We ran r2SCAN+D3(BJ) on Sb2 Te3 (No. 166) and found that its unit-cell volume (hexagonal axes, 15 atoms) is 491.1 Å³.
We ran PET-OMat-S (machine-learned potential) on Mg2CdZnO4 (P3m1) and found that its unit-cell volume (8 atoms) is 107.2 Å³.
When Ti4Au4C3 (titanium gold carbide) (No. 123) is calculated with r2SCAN, the unit cell volume (Z = 1) is 149.5 Å³.
When pyrite-type PdSb2 is calculated with PBEsol, the volume of the conventional unit cell is 270.8 Å³ and the number of atoms in the cell is 12.